DFT results

[r²SCAN] Y4PtZn [F-43m]: convex hull distance ΔE_hull = 26 meV atom⁻¹, E_coh per atom = 4.55 eV/atom, density of states at the Fermi level = 0.80 per eV per atom, band value of the electronic specific heat coefficient = 11.28 mJ/(mol K²), volumetric mass density = 6.62 g cm⁻³, SOC-corrected formation energy = -0.606 eV/atom
[r²SCAN] Ca2Au7Al12 [P-3]: convex hull distance ΔE_hull = 50 meV atom⁻¹, E_coh per atom = 3.91 eV/atom, density of states at the Fermi level = 0.34 per eV per atom, band value of the electronic specific heat coefficient = 16.6 mJ/(mol K²), volumetric mass density = 7.66 g cm⁻³, SOC-corrected formation energy = -0.559 eV/atom